{"formula": "cubic Laves phase ZrCo2", "case": "NM calculation", "measured": "ZrCo2 (Fd-3m): density 8.46 g/cm³", "xc": "DFT-PBE", "D_calc [g/cc]": 8.48, "atomisation energy per atom [eV per atom]": 5.74, "DOS(E_F) [per eV per atom]": 1.35}
{"formula": "Ti3ZnAl6", "sg": "Cmmm", "case": "no spin", "xc": "DFT (r2SCAN)", "D_calc [g/cc]": 3.99, "atomisation energy per atom [eV per atom]": 4.15, "DOS(E_F) [per eV per atom]": 0.41}